{"compound": "triclinic CsMnTe2", "space_group": "P-1", "system": "Pb(Mn), 1 out of 8", "method": "DFT (PBEsol)", "energy of substitution [eV]": 0.68}
{"compound": "monoclinic AuIn2PuO8", "space_group": "C2/m", "method": "r²SCAN+U", "occupation n_5d per Au atom": 8.7, "occupied Au 5d band center relative to the valence band maximum [eV]": -3.55, "occupation n_5s per In atom": 0.5, "occupied In 5s band center relative to the valence band maximum [eV]": -5.39, "occupation n_5p per In atom": 0.7, "occupied In 5p band center relative to the valence band maximum [eV]": -3.65}
{"compound": "orthorhombic BaCaAu", "space_group": "Pbca", "method": "DFT (r2SCAN)", "plasma frequency ωp [eV]": 1.67, "RMS Fermi velocity [×10⁵ m/s]": 2.20, "ρ0λ product [×10⁻¹⁶ Ω m²]": 42.5, "plasma frequency along the direction where it is lowest [eV]": 1.42, "maximum plasma frequency [eV]": 1.80, "best-axis ρλ [×10⁻¹⁶ Ω m²]": 38.1}
{"compound": "monoclinic YSiSe3", "space_group": "P21/c", "system": "V(Se), reduced coordinates (0.28, 0.69, 0.93), position 4e", "method": "DD-RSH-CAM", "remark": "further charges may be stable", "transition level (0/2+) above Ev [eV]": 0.96, "transition level (0/2+) below Ec [eV]": 1.98, "transition level (2-/0) above Ev [eV]": 2.41, "transition level (2-/0) below Ec [eV]": 0.53, "transition level (4-/2-) above Ev [eV]": 2.66, "transition level (4-/2-) below Ec [eV]": 0.27}